{"compound": "TiWO₄", "space_group": "Pnc2", "method": "RPBE", "volume of the unit cell [Å³]": 134.6, "number of atoms in the cell": 12}
{"compound": "LiCaF3", "space_group": "Pm-3m", "method": "DFT-PBEsol", "cell volume [Å³]": 50.41, "number of formula units Z": 1, "volume per atom [Å³]": 10.08}
{"compound": "alpha-CV₂", "method": "MACE-MPA-0 (machine-learned potential)", "unit cell volume (12 atoms) [Å³]": 131.1}
{"compound": "ZnPbSe₂", "space_group": "Cm", "method": "DFT-r2SCAN", "cell volume V (Z = 4) [Å³]": 462.9, "volume per atom [Å³]": 28.93}